Simulation summary

| Compound | Symmetry | Method | Remark | Result |
|---|---|---|---|---|
| cubic manganese germanide Mn3Ge | No. 223 | PET-OMat-S (machine-learned potential) | - | unit-cell volume 93.77 Å³; number of atoms in the cell 8 |
| rhombohedral Li3WO3F3 | No. 146 | DFT (PBEsol) | - | unit-cell volume (hexagonal axes, 30 atoms) 308.5 Å³ |
| orthorhombic TiOCl | No. 59 | optB86b-vdW | - | unit-cell volume 96.78 Å³; number of formula units Z 2 |
| trigonal In3PAs2 | No. 156 | DFT (PBEsol) | - | unit-cell volume (Z = 1) 163.7 Å³ |
| rhombohedral Cd6PbS3Te4 | No. 160 | PET-MAD-S 1.6 (machine-learned potential) | - | unit-cell volume (hexagonal axes, 42 atoms) 1340 Å³ |
| tetragonal zinc oxide ZnO | No. 87 | r2SCAN+D3(BJ) | - | unit-cell volume 222.2 Å³; number of atoms in the cell 16 |
| tetragonal cobalt hafnium germanide Co2HfGe2 | No. 139 | MACE-MPA-0 (machine-learned potential) | - | unit-cell volume 145.7 Å³; number of formula units Z 2 |
| hexagonal tantalum nitride Ta2N | No. 194 | DFT (PBE) | - | unit-cell volume (Z = 2) 81.43 Å³; volume per atom 13.57 Å³ |
| monoclinic Sc3AsS3 | No. 11 | HISS+SOC | - | unit-cell volume 286.2 Å³; number of formula units Z 2 |
| rhombohedral Cs2Rb2(BF4)2Te | No. 166 | r2SCAN meta-GGA | - | unit-cell volume (hexagonal axes) 1249 Å³; number of atoms in the cell 45 |
| LiSe8 | Cm | MACE-MPA-0 (machine-learned potential) | doubtful: it relaxed to a cell whose proportions differ from the given one's by over 8% | unit-cell volume (Z = 2) 515.1 Å³ |
| C14 HfMn2 | P63/mmc | B3LYP | - | unit-cell volume 211.0 Å³; number of atoms in the cell 12; volume per atom 17.58 Å³ |
| monoclinic strontium zinc tungsten oxide SrZnWO5 | No. 15 | PET-OMat-S (machine-learned potential) | - | unit-cell volume 457.7 Å³; number of atoms in the cell 32 |
| rhombohedral MgCN2 | No. 166 | r2SCAN meta-GGA | - | unit-cell volume (hexagonal axes) 131.6 Å³; number of atoms in the cell 12 |
| trigonal Ga3Al3P4Sb2 | No. 156 | PBEsol+SOC | - | unit-cell volume 275.9 Å³; number of atoms in the cell 12; volume per atom 22.99 Å³ |
| tetragonal CsClF | No. 139 | rev-vdW-DF2 | - | unit-cell volume 340.4 Å³; number of formula units Z 4 |
| tetragonal Ru-Au-Al compound RuAu3Al4 | No. 123 | optPBE-vdW | - | unit-cell volume (Z = 1) 126.0 Å³ |
| LuScPt2In | P4/mbm | r2SCAN meta-GGA | - | unit-cell volume (Z = 4) 398.4 Å³; volume per atom 19.92 Å³ |
| triclinic BaSbO3 | No. 2 | SevenNet-l3i5 (machine-learned potential) | - | unit-cell volume 157.7 Å³; number of formula units Z 2 |
| Ca2CeZrN4 | P2/m | r2SCAN meta-GGA | - | unit-cell volume (Z = 1) 115.5 Å³ |
| hexagonal Sc-Zr compound ScZr | No. 187 | DFT (PBEsol) | - | unit-cell volume (Z = 1) 45.68 Å³ |
| monoclinic silver thallium bismuth oxide Ag3Tl2BiO6 | No. 12 | DFT (PBEsol) | - | unit-cell volume (Z = 2) 402.3 Å³ |
| monoclinic lead bismuth niobium oxide Pb2BiNbO6 | No. 12 | WC | - | unit-cell volume (20 atoms) 301.3 Å³ |
| beta-Li2SO4 | - | r2SCAN meta-GGA | - | unit-cell volume (28 atoms) 326.6 Å³; volume per atom 11.66 Å³ |